| formula | symmetry | case | method | remark | result |
|---|---|---|---|---|---|
| Y3GaS6 | Cmc21 | - | r2SCAN | - | shear modulus 33 GPa; Young's modulus 85 GPa |
| 2H-molybdenum disulphide | P6_3/mmc | Cl_S center | HSE06 | further charges may be stable; The perfect crystal gains by a distortion that a defect or a carrier set off in another calculation, so it is probably unstable at 0 K, and these numbers are for the undistorted form | transition level above valence band (+1/0) 0.91 eV; transition level below conduction band (+1/0) 0.44 eV |